Simulation summary

We ran r²SCAN+rVV10 on CaFeSbBr7 (P-1, No. 2) (remark: the magnetic order is undecided) and found that its net moment is 4.0 μB/formula unit.
When RbBaSrYTi4O12 (P2/c, No. 13) is calculated with HSE06, the net magnetisation per formula unit is 0.00 μB.
We ran r²SCAN on Sc3AsS3 (Pm-3m, No. 221) and found that its net magnetic moment is 0.00 μB per formula unit.
When CuSn12Si16As3 (P1, No. 1) is calculated with r²SCAN, the net magnetic moment is 0.00 μB per formula unit.
When InAsS (Pnma) is calculated with rev-vdW-DF2, the magnetic moment is 0.00 μB/formula unit.
When Zr4O5N2 (Fmm2, No. 42) is calculated with r²SCAN, the net magnetic moment is 0.00 μB per formula unit.
When Ta2WPt (P4/nmm, No. 129) is calculated with r²SCAN, the total spin moment is 0.00 μB per formula unit.
We ran r²SCAN+U on PbNi2F9 (C2, No. 5) and found that its magnetic moment per formula unit is 0.00 μB.
We ran r²SCAN on Ag3InGeO5 (P-1) and found that its net magnetisation per formula unit is 0.00 μB.
We ran r²SCAN on YbSnF6 (R-3, No. 148) and found that its magnetic moment is 0.00 μB/formula unit.
We ran r²SCAN on V4MnNiIrSn (R3m, No. 160) and found that its net magnetic moment is 0.00 μB per formula unit.
We ran r²SCAN+rVV10 on Fe6In2SnPb3 (Imm2, No. 44) (remark: not the ground state) and found that its magnetic moment is 14.70 μB per formula unit.
When Ba3Ta2O8 (R-3, No. 148) is calculated with PBE, the net moment is 0.00 μB/formula unit.
We ran r²SCAN+rVV10 on BeCdGe2P4 (I-4, No. 82) and found that its net magnetic moment is 0.00 μB per formula unit.
When CsHgSbSe3 (Cc) is calculated with r²SCAN+rVV10, the total magnetic moment per formula unit is 0.00 μB.
When RhNi2Co3 (P4/mmm, No. 123) is calculated with LDA (remark: another spin order may be lower), the total magnetic moment is 6.78 μB/formula unit.
We ran r²SCAN+rVV10 on SnGeSe2 (P4/mmm) and found that its total spin moment is 0.00 μB per formula unit.
We ran r²SCAN on PrPd2In (P6_3/mmc, No. 194) (remark: 4f moments left out) and found that its total spin moment per formula unit is 0.00 μB.
We ran r²SCAN on RbVN2 (I-42d, No. 122) and found that its net moment per formula unit is 0.00 μB.
When BaPtGa (P2_13, No. 198) is calculated with r²SCAN, the magnetic moment is 0.00 μB/formula unit.
We ran PBE on Sc2PtNi2Si2 (Pbam, No. 55) and found that its net magnetic moment is 0.00 μB per formula unit.
When NaInSn3Ge2 (C2, No. 5) is calculated with r²SCAN, the total magnetic moment is 0.00 μB/formula unit.
We ran r²SCAN on K2Lu(CO3)(PO4) (P21/m) and found that its total magnetic moment is 0.00 μB/formula unit.
We ran PBE on BiCuW2O8 (P-1) and found that its net magnetic moment is 0.00 μB per formula unit.
We ran r²SCAN on AgCuZnSiTe4 (Pc, No. 7) and found that its total magnetic moment per formula unit is 0.00 μB.
When RbKLiP (P-3m1, No. 164) is calculated with r²SCAN+rVV10, the magnetic moment is 0.00 μB per formula unit.
When Yb2Ti2O7 (Fd-3m, No. 227) is calculated with HSE06, the total spin moment is 2.00 μB/formula unit.
We ran r²SCAN+rVV10 on beta-InGaO3 and found that its total spin moment per formula unit is 0.00 μB.
We ran r²SCAN on Li2AlRhS4 (P2/c, No. 13) and found that its total magnetic moment per formula unit is 0.00 μB.
When C4H2P2OCl4 (P-42_1m, No. 113) is calculated with r²SCAN+D4, the total spin moment per formula unit is 0.00 μB.
When C32H22CuN8O4S4 (P1, No. 1) is calculated with B1WC, the total spin moment per formula unit is 1.00 μB.
We ran HSE06 on CaMo2O7 (P21) and found that its total spin moment per formula unit is 0.00 μB.